Calculated properties

K4AuI2Cl in Imma by HSE → unit cell volume (Z = 4) 1304 Å³
BaCaBiH in P-6m2 by AM05 → unit cell volume (4 atoms) 114.7 Å³
BaRu2GeAs in I4mm by r2SCAN+SOC → unit cell volume 211.8 Å³, number of atoms in the cell 10, volume per atom 21.18 Å³
zircon-type ScPO4 by r²SCAN → unit cell volume (24 atoms) 252.1 Å³, volume per atom 10.51 Å³